Computed values

Compound; Symmetry; Method; Formation energy [eV/atom]
Cu2MgSiTe4; No. 121; r2SCAN+rVV10; -0.3
AgCuHgGeS4; No. 82; LDA; -0.4